Calculations on CaHgSn in P6_3mc with r2SCAN meta-GGA yield a states at the Fermi level of 0.12 per eV per atom. With r2SCAN meta-GGA, we obtain for Sr3Mg2Zn9 in Immm a states at the Fermi level of 0.40 per eV per atom. Calculations on Ta10Ga6C in P-31m with r2SCAN meta-GGA yield a states at the Fermi level of 0.53 per eV per atom. Calculations on La2SiP in Cmcm with r²SCAN+rVV10 yield a states at the Fermi level of 0.42 per eV per atom. Calculations on La5Ge2Bi2 in Cmce with r²SCAN+rVV10 yield a states at the Fermi level of 0.73 per eV per atom. Calculations on TlTe2O6 in Fd-3m with r2SCAN meta-GGA yield a states at the Fermi level of 0.034 per eV per atom. Calculations on VCr2Co5 in I4/mmm with r2SCAN meta-GGA yield a states at the Fermi level of 0.58 per eV per atom. Calculations on Y2SnBi in Cmcm with r²SCAN+rVV10 yield a states at the Fermi level of 0.35 per eV per atom. Calculations on Y4Sc3 in R-3 with r2SCAN meta-GGA yield a states at the Fermi level of 1.26 per eV per atom. With r2SCAN meta-GGA, we obtain for Sr2PdGe3 in Fmmm a states at the Fermi level of 0.36 per eV per atom. With r2SCAN meta-GGA, we obtain for NbNiCuAl in F-43m a states at the Fermi level of 0.54 per eV per atom. With r2SCAN meta-GGA, we obtain for Pd2Al13 in P-1 a states at the Fermi level of 0.33 per eV per atom. With r²SCAN+rVV10, we obtain for Y8Ga3Te4S in R-3m a states at the Fermi level of 0.42 per eV per atom. Calculations on Ce6Mg23Sn in Fm-3m with r2SCAN meta-GGA yield a states at the Fermi level of 0.72 per eV per atom. Calculations on Ra3Mg2As4 in C2/m with r²SCAN+rVV10 yield a states at the Fermi level of 0.044 per eV per atom. Calculations on Y6Ru2Cu in Immm with r2SCAN meta-GGA yield a states at the Fermi level of 0.82 per eV per atom. With r2SCAN meta-GGA, we obtain for Mn3Ni20P6 in Fm-3m a states at the Fermi level of 0.23 per eV per atom. With r2SCAN meta-GGA, we obtain for VWMo3 in Cmcm a states at the Fermi level of 0.42 per eV per atom. Calculations on NaW2O2Cl6 in Imm2 with r²SCAN+U+rVV10 yield a states at the Fermi level of 0.072 per eV per atom. Calculations on MoCo2 in Cmcm with r2SCAN meta-GGA yield a states at the Fermi level of 0.55 per eV per atom. Calculations on Cu2AlSe2S in Cc with r2SCAN meta-GGA yield a states at the Fermi level of 0.57 per eV per atom. Calculations on Ta3Nb2W4 in C2/m with r2SCAN meta-GGA yield a states at the Fermi level of 0.75 per eV per atom. Calculations on Zr2Pd4Cu3 in C2/m with r2SCAN meta-GGA yield a states at the Fermi level of 0.46 per eV per atom. With r2SCAN meta-GGA, we obtain for ScZr2Rh5 in Pbam a states at the Fermi level of 0.64 per eV per atom.